First-principles data

wurtz-kesterite Ag2ZnSiS4, H_i defect, in the growth that favours it most / r2SCAN with HSE06 band edges / defect formation energy E^f for a mid-gap Fermi level 1.55 eV
HgCd2Te2Se (space group Cmc2_1, no. 36), V_Se defect, in the growth that favours it most / r2SCAN+rVV10 with HSE06 band edges / defect formation energy E^f for a mid-gap Fermi level 1.25 eV